crystal  space group  system  functional  remark  result
TiW₂Cr  F-43m  -  r²SCAN  -  DOS(EF) (with SOC) 0.89 per eV per atom; cohesive energy Ec including the spin-orbit interaction 5.75 eV per atom
CaSn(BO₃)₂  R-3  lithium-for-calcium substitution  r2SCAN with HSE06 band edges  further charges may be stable  zero-phonon line (ZPL) for electron capture at q = 0 4.34 eV; relaxation energy for electron capture in charge state 0 1.37 eV; average phonon energy for electron capture in charge state 0 83 meV; lower bound on the HR factor for electron capture at charge 0 16.6; classical ΔEb for nonradiative electron capture at charge 0 1.61 eV; photoluminescence peak energy for radiative recombination of a conduction-band electron with the defect in charge state 0 2.97 eV
Au₂Cu₃Zn₃  Pmmm  neutral zinc-on-gold antisite, supercell size: 32 atoms, reference: pure elements  PBEsol  -  defect formation enthalpy ΔHf 0.31 eV
Si₀.₅₁Al₀.₄₉O₁.₇₅₅ glass  -  -  r²SCAN  a learned potential made the glass  static relative permittivity 5.738
InGa2BSb4  R3m  -  HISS  -  calculated band gap Eg 0.00 eV
MgPb₂HgTe₄  Pm  -  PET-OMat-S (machine-learned potential)  -  enthalpy of formation -0.39 eV per atom
MnAuSe₄  P2/m  120° spiral magnetic order  HSE06  -  maximum site-projected spin moment 3.717 Bohr magnetons
ZnPt₃O₆  Cmmm  (021) surface, terminated by 2 O, with O beneath, from the bulk band edges  HSE06  -  surface IP 5.97 eV
Li₂NbO₃  C2/m  cadmium-for-lithium substitution (site 3 of 3), 1/12 substitution  r²SCAN  -  lattice parameter a 5.265 Å; cell length b 8.864 Å; c-axis length 5.314 Å; mean dopant–neighbour distance over the 6 closest atoms 2.244 Å; change in average atomic volume 3.548 %
Pb₃Zn₂S₅  R3m  -  LDA  -  calculated band gap Eg 0.97 eV
MoRh6Ga  P4/mmm  -  r²SCAN  -  absorption cross section per unit volume of a small sphere in water from 400 to 700 nm 6.5 μm²/μm³; absorption cross section per unit volume of a small sphere in water from 700 to 1350 nm 2.3 μm²/μm³
Pd8SnBi2  C2/m  -  r²SCAN  -  DOS(EF) (with SOC) 0.40 per eV per atom